Formula	Symmetry	Functional	Result
K2Au2SnS4 (potassium gold tin sulfide)	P-1	HSE06	computed minimum direct energy gap 2.91 eV
YSiTe3	R-3	r²SCAN+rVV10	ΔHf -0.91 eV/atom